Simulation summary

According to r2SCAN with HSE06 band edges, Ru3In on amorphous ZrO2 (remark: a learned potential made the glass; doubtful) has a p-type SBH of 3.695 eV.